First-principles data

Cl₅Eu₂ [C2/c, No. 15]
functional: HSE06
computed bandgap energy: 0.16 eV

hexagonal CuAlO₂(101̄0)/orthorhombic BaTiO₃(100) stack
functional: r2SCAN+rVV10 with HSE06 band edges
band offset VBM(film) − VBM(substrate): 1.86 eV
band offset CBM(film) − CBM(substrate): 1.85 eV